Simulation summary

LiHgAs [Pnma], start: HSE06 by G0W0 from HSE06 with spin-orbit coupling -> margin of the class by G0W0 0.21 eV, inversion energy by G0W0 (negative if inverted) 0.21 eV, lasting inversion energy by G0W0 0.21 eV